Zn2CaSb2 (P-3m1); HSE06; net moment 0.00 μB per formula unit